First-principles data

| Compound | Symmetry | Functional | Remark | Magnetic moment [μB per formula unit] |
|---|---|---|---|---|
| Mg$_2$CoVO$_6$ | P2$_1$/m | PBE+U | - | 0.00 |
| Mg3MnNi5 | P-3m1 | r2SCAN meta-GGA | the magnetic order is undecided | 0.00 |
| Pd$_{12}$Pt$_3$Ag | P4/mmm | r2SCAN meta-GGA | - | 5.39 |
| LaAsTe | Pnma | r2SCAN meta-GGA | - | 0.00 |
| BaMn$_3$V$_4$O$_{12}$ | P1 | r2SCAN meta-GGA | another spin order may be lower | 19.0 |
| CoC$_2$N$_2$SeS | Cm | HSE06 hybrid DFT | another spin order may be lower | 3.00 |
| Co$_4$Cu$_3$Al$_7$ | P3m1 | DFT (PBE) | another spin order may be lower | 3.15 |
| CsMnAs$_3$O$_9$ | R3 | PBE+U | - | 0.00 |
| Fe$_9$O$_{10}$ | P-1 | r²SCAN+U | - | 6.00 |
| Ba$_2$YBiO$_6$ | R-3 | DFT (PBEsol) | - | 0.00 |
| Dy2CdS4 | Fd-3m | r²SCAN+rVV10 | 4f moments left out | 0.00 |
| CrRh3 | Pm-3m | rMGGAC | other calculations of this phase find no net moment | 2.00 |
| norrishite (KLiMn$_2$Si$_4$O$_{12}$) | - | r²SCAN+U | - | 0.00 |
| Tl$_3$MnSb$_2$Te$_6$ | C2/m | r²SCAN+rVV10 | - | 4.19 |
| Bi$_2$Cu$_7$S$_7$ | P3m1 | r2SCAN meta-GGA | - | 0.00 |
| LuCuO$_3$ | R3c | r²SCAN+U | - | 0.00 |